Calculated properties

[r²SCAN] Sr2Zn5Ga3 in No. 115 (remark: metallic, and in good metals electrons carry most of the heat): bulk over shear modulus = 2.01, longitudinal sound speed = 4.06 km/s, transverse sound speed = 2.22 km/s, mean sound speed = 2.47 km/s, Debye temperature = 271 K, minimum lattice thermal conductivity = 0.64 W/(m K)
[r²SCAN+U] CuMnCrO4 in No. 74: volume = 10 Å³ per atom